Calculated properties

Compound; Space group; Case; Functional; Logarithmic average phonon frequency ω_log [meV]; r2SCAN London penetration depth λ_L in the clean limit, including any SOC correction [nm]; Coherence length ξ of the defect-free superconductor from r2SCAN, with any correction for spin-orbit interaction [nm]; Superconducting gap variation across the Fermi surface (r2SCAN, SOC-corrected where applicable) [%]; Product λ⟨ω²⟩ of EPC constant and mean square phonon frequency in r2SCAN, with any SOC correction [meV²]
AlTi2Mg3B12; P6mm; spin-orbit: if heavy; DFT (r2SCAN); 61.2; 50; 884; 339; 1806